| compound | symmetry | functional | remark | result |
|---|---|---|---|---|
| NaSb | F-43m | PET-OMat-S (machine-learned potential) | - | cell volume V 373.6 Å³; number of formula units Z 4 |
| Y2AgSn | Fm-3m | r²SCAN-L | - | cell volume V (Z = 4) 402.2 Å³ |
| Cd2Zn3S5 | R3m | LDA | - | volume of the unit cell (hexagonal axes) 625.4 Å³; number of formula units Z 3; volume per atom 20.85 Å³ |
| Cs2LiCoF6 | R-3m | r2SCAN | - | conventional cell volume (hexagonal axes, Z = 6) 947.1 Å³ |
| tetragonal SrTiO₃ | - | revPBE | - | conventional cell volume 248.9 Å³; number of formula units Z 4 |
| Ti4W5 | P-3m1 | HSE03 | - | unit cell volume (9 atoms) 143.9 Å³ |
| intermetallic GdYIr₃Ga | R3m, no. 160 | r2SCAN | - | unit cell volume (hexagonal axes) 322.8 Å³; number of formula units Z 3 |
| Se1 Te3 Zn4 | Pmm2, no. 25 | HSE06 | - | conventional cell volume 219.6 Å³; number of atoms in the cell 8; volume per atom 27.44 Å³ |
| Y2TiN3 | I4/mmm | r2SCAN | - | unit cell volume 155.6 Å³; number of formula units Z 2 |
| Ga3 In3 S2 Se1 Te3 | P1, no. 1 | LDA | doubtful: it relaxed to a cell whose proportions differ from the given one's by over 8% | volume of the conventional unit cell (Z = 1) 315.0 Å³ |
| Ti2PTe2 | R-3m | HSE06+D3 | - | unit cell volume (hexagonal axes, 15 atoms) 299.4 Å³; volume per atom 19.96 Å³ |
| L12 HfRh₃ | - | rVV10 | - | volume of the conventional unit cell (Z = 1) 62.84 Å³; volume per atom 15.71 Å³ |
| iron iridium technetium oxide Fe₂IrTcO₈ | C2, no. 5 | r2SCAN | - | unit cell volume (Z = 2) 251.5 Å³ |
| fcc Cu | - | RPBE | - | volume of the conventional unit cell 49.58 Å³; number of atoms in the cell 4 |
| TiNbP2 | P-3m1 | SOGGA | - | conventional cell volume (Z = 1) 60.50 Å³ |
| B1 In1 N6 Sc4 | P3m1, no. 156 | r²SCAN+rVV10 | - | volume of the unit cell (Z = 1) 159.6 Å³ |
| 1T-TiSe₂ | P3̄m1, no. 164 | PBE | - | volume of the unit cell (Z = 1) 73.05 Å³ |
| barium calcium titanium oxide BaCaTi₂O₆ | Imm2, no. 44 | MACE-MPA-0 (machine-learned potential) | - | cell volume (20 atoms) 256.0 Å³; volume per atom 12.80 Å³ |
| potassium platinum telluride KPt₂Te₃ | R3̄m, no. 166 | r2SCAN | - | volume of the unit cell (hexagonal axes, 36 atoms) 1097 Å³ |
| As2 Fe5 Te2 | C2/m, no. 12 | r2SCAN | - | volume of the unit cell 319.9 Å³; number of formula units Z 2; volume per atom 17.77 Å³ |
| Ca7CrV8O16 | P1 | HSE06 | - | cell volume V (32 atoms) 364.8 Å³ |
| C1 N2 Nb1 Zr2 | I4/mmm, no. 139 | r2SCAN | - | unit-cell volume (12 atoms) 142.2 Å³ |
| Fr2 I6 In1 O18 | R3̄, no. 148 | r2SCAN | - | unit cell volume (hexagonal axes, Z = 3) 1471 Å³ |
| As4 B3 Ga1 | P4̄3m, no. 215 | PBEsol | - | unit cell volume 126.4 Å³; number of atoms in the cell 8 |
| As2 Bi1 Lu3 | P3̄m1, no. 164 | PBEsol | - | cell volume (6 atoms) 144.5 Å³; volume per atom 24.08 Å³ |
| intermetallic Zr₃Pt₃AlGa₂ | Amm2, no. 38 | PET-OMAD-S (machine-learned potential) | - | unit-cell volume 311.4 Å³; number of formula units Z 2; volume per atom 17.30 Å³ |
| rubidium plutonium tin bromide RbPuSnBr₆ | P1, no. 1 | r²SCAN+rVV10 | - | cell volume V (9 atoms) 305.3 Å³; volume per atom 33.92 Å³ |
| Ge2SnSSe2 | Imm2 | r2SCAN | - | cell volume V (12 atoms) 291.3 Å³; volume per atom 24.28 Å³ |
| Cd1 Se1 Sn4 Te4 | I4mm, no. 107 | r²SCAN+rVV10 | - | volume of the conventional unit cell (20 atoms) 598.4 Å³ |
| lithium niobium selenide Li₂NbSe₂ | Fmm2, no. 42 | r2SCAN | - | unit cell volume 826.5 Å³; number of atoms in the cell 40 |
| tungsten chromium oxide WCr₃O₈ | Pm, no. 6 | PBE | - | cell volume V 135.3 Å³; number of formula units Z 1 |
| FeF2 | Pbcn | r2SCAN | not the ground state | conventional cell volume 139.4 Å³; number of atoms in the cell 12 |